stannic sulfide (space group R-3m, No. 166), O_S, crystallographic site 6c, frac. coords. [0, 0, 0.14]
functional: r2SCAN+rVV10 with HSE06 band edges
donor level (0/+) above Ev: 0.02 eV
donor level (0/+) below Ec: 2.25 eV

O66.67Ti33.33 glass, Au_Ti, site-averaged
functional: HSE06
remark: this method failed its lab check; a learned potential made the glass
transition level (3-/-) above Ev: 2.65 eV
transition level (3-/-) below Ec: 1.59 eV

Mg2PtHg (space group Fm-3m)
functional: r2SCAN
lowest principal value of ρe-ph at 300 K from the r2SCAN functional: 8.74 uOhm cm
r2SCAN electrical resistivity anisotropy ratio (max/min): 1.00
ρph(77 K) from Ziman's resistivity formula: 2.01 uOhm cm
temperature coefficient of the phonon-limited resistivity at 300 K in r2SCAN: 0.341 % per K
τ_Drude (300 K, r2SCAN): 8.1 fs
r2SCAN plasma frequency: 8.32 eV

Ga2Sr3N4 (space group Pnna, No. 52), hole-type charge carriers
functional: r2SCAN with spin–orbit coupling
maximum PF/τ at 300 K: 13 ×10¹⁰ W/(m K² s)
maximum PF/τ at 900 K: 17 ×10¹⁰ W/(m K² s)

Pd9Cu2Sn (space group P4/mmm)
functional: r2SCAN
4d-projected electron count per Pd site in the occupied bands: 9.3
mean energy of the filled palladium 4d states measured from the Fermi level: -2.68 eV
3d-projected electron count per Cu site in the occupied bands: 9.8
mean energy of the filled copper 3d states measured from the Fermi level: -2.11 eV
5s-projected electron count per Sn site in the occupied bands: 1.3
mean energy of the filled tin 5s states measured from the Fermi level: -8.04 eV

NiTaP (space group P2_1/m, No. 11)
functional: r2SCAN
Re εr at 633 nm wavelength: 7.3
imaginary relative permittivity (2nk) at 633 nm: 18

Sr3TeS2 (space group Immm)
functional: r2SCAN+rVV10
E_hull: 55 meV atom⁻¹
cohesive energy of the solid: 4.70 eV atom⁻¹
D_calc: 4.13 g/cm3
formation energy with SOC: -2.282 eV atom⁻¹

Ta2Ni3Ga (space group P63/mmc), (0001) surface
functional: r2SCAN
vacuum work function: 4.28 eV

Zr3Mg (space group I4/mmm, No. 139)
functional: r2SCAN
shortest Mg–Zr distance: 3.16 Å
shortest Zr–Zr bond length: 3.16 Å

CoMnV6 (space group Pm-3, No. 200)
functional: r2SCAN
average DOS within approximately ±0.2 eV of the Fermi level: 0.870 states/eV per atom

GaMnO3 (space group P6_3/mmc, No. 194)
functional: r2SCAN
a-axis lattice constant: 3.207 Å
c: 11.73 Å
D_calc: 5.485 g/cm3
average nearest-neighbor distance ⟨dNN⟩: 1.956 Å

VTiC2 (space group P6_3/mmc, No. 194)
functional: MACE-MPA-0 (machine-learned potential)
frequency of the lowest Γ-point optical mode (negative values denote imaginary frequencies): 178.0 cm⁻¹

FeSiP6 (space group C2/m)
functional: HSE06
computed minimum direct band gap: 0.56 eV
computed fundamental gap including spin–orbit effects: 0.21 eV
computed Eg^dir (with SOC): 0.56 eV

Mg2SeS (space group R-3m), electrons
functional: HSE06 with spin–orbit coupling
300 K Seebeck coefficient when doped to 1e+18 carriers per cubic centimeter: -441 μV/K
300 K Seebeck coefficient when doped to 1e+19 carriers per cubic centimeter: -248 μV/K
300 K Seebeck coefficient when doped to 1e+20 carriers per cubic centimeter: -89 μV/K
300 K Seebeck coefficient when doped to 1e+21 carriers per cubic centimeter: -22 μV/K

U3ThCs2O12 (space group R-3m, No. 166)
functional: HSE06
computed minimum direct band gap: 3.83 eV
computed fundamental gap including spin–orbit effects: 3.39 eV
computed Eg^dir (with SOC): 3.39 eV

Cs4IrO4 (space group C2/m)
functional: r2SCAN
maximum spin magnetic moment on a single atom: 1.357 Bohr magnetons